First-principles data

According to r2SCAN+rVV10, ZrBrCl in P$\bar{3}$m1, No. 164 (temperature: 300) has a largest principal value of the lattice thermal conductivity tensor at room temperature from r²SCAN with van der Waals interactions of 25.6 W/m-K, a smallest eigenvalue of the κ$_{L}$ tensor at room temperature (r2SCAN-BTE) of 1.21 W/m-K, a maximum-to-minimum directional phonon thermal conductivity ratio at room temperature from vdW-corrected r²SCAN of 21.3, an isotopically pure average lattice thermal conductivity at room temperature (r2SCAN, BTE) of 18.25 W/m-K, a mode-averaged phonon linewidth normalized by frequency at room temperature in r2SCAN with van der Waals corrections of 0.4 % and an off-diagonal fraction κ$_{OD}$/κ$_{L}$ at room temperature (BTE, r2SCAN) of 0.0 %.